- MgNiW$_2$O$_8$ (P1, triclinic): r2SCAN+U Mg-projected mean phonon frequency 327 1/cm, Ni-projected mean phonon frequency 204 1/cm, W-projected mean phonon frequency 200 1/cm, O-projected mean phonon frequency 488 1/cm